We ran r2SCAN+rVV10 on Y5Zn2Te2 (Cmcm) and found that its plasma energy ħω_p is 1.87 eV, its √⟨v_F²⟩ is 2.27 ×10⁵ m/s, its electrical resistivity times electron MFP is 36.4 ×10⁻¹⁶ Ω m², its minimum plasma frequency is 0.91 eV, its largest principal value of ωp is 2.78 eV and its ρλ along the most favorable axis is 18.2 ×10⁻¹⁶ Ω m². When YPtZn2Al (Imm2) is calculated with r²SCAN, the bandgap calculated with spin–orbit coupling (SOC) is 0.00 eV. When a (001) slab of B-Ta2O5 (O termination above O) is calculated with r²SCAN, the mean of the two principal surface stresses (tension positive) is 2.2 N/m. We ran PBEsol on CdHfRh4Zn2 (P4/mmm, #123) and found that its DOS within ~0.2 eV of EF is 0.383 states/eV per atom. When In4BAs4Sb (R3m, #160) is calculated with SevenNet-0 (machine-learned potential), the ΔEf is 0.1 eV atom⁻¹. We ran r2SCAN+rVV10 on Pb2ZnO2Br2 (C2/m, #12) and found that its nearest-neighbour Zn–O distance is 1.88 angstrom, its nearest-neighbour Pb–O distance is 2.34 angstrom and its nearest-neighbour Zn–Br distance is 2.84 angstrom. We ran PBEsol+U on CsCrSO6 (P312, #149) (magnetic configuration: parallel) and found that its net magnetic moment μ is 0.1 μB per atom. When NaLi2PS4 (I-42m, #121) is calculated with r²SCAN, the average QTAIM charge of Na is 0.88 e, the average QTAIM charge of Li is 0.89 e, the average QTAIM charge of P is 1.59 e and the average QTAIM charge of S is -1.06 e. We ran r²SCAN on a (110) slab of Sr4CaO5 (I4/m, #87) (SrO termination above SrO and CaO, from the bulk band edges) and found that its surface electron affinity is -0.1 eV. We ran r2SCAN+SOC on La2FeAgC (P4/mmm, #123) and found that its orbital moment of Fe for c-axis magnetisation is 0.053 μB, its local orbital moment on Fe for spin quantisation along the a axis is 0.034 μB and its local orbital moment on Ag for spin quantisation along the a axis is -0.001 μB. We ran r²SCAN on Sc8Te3 (C2/m, #12) and found that its saturation magnetization is 0.008 T and its spin polarisation P(EF) is -6 %. When BaSrZr2O6 (Imm2, #44) (-2% [100] uniaxial strain) is calculated with rSCAN (remark: doubtful), the directional harmonic mean hole mass ⟨1/mh*⟩⁻¹ is 2.354 mₑ. When 19H-SiC (P3m1) is calculated with r²SCAN, the mean polar LO phonon energy is 121 meV. We ran Boltzmann equation in r2SCAN on AgMg2GaS4 (I-42m, #121) and found that its κL anisotropy (max/min) at 300 K from the r²SCAN phonon BTE is 1.20, its lowest directional κL at 300 K (r2SCAN, phonon BTE) is 2.99 W/(m·K), its mode-averaged phonon linewidth normalized by frequency at 300 K with the r2SCAN meta-GGA is 2.0 % and its isotropic average of the lattice thermal conductivity tensor at 300 K (Boltzmann transport, r2SCAN meta-GGA) is 3.38 W/(m·K). We ran r2SCAN+rVV10 on CaAu2SnS4 (I222) (remark: elastically unstable) and found that its elastic stiffness C44 is 1.5 GPa, its elastic stiffness C55 is 16.6 GPa and its elastic stiffness C66 is -2.7 GPa. When CaZn2WN4 (Pmn2_1, #31) is calculated with r2SCAN+SOC, the r2SCAN gap with SOC is 2.70 eV.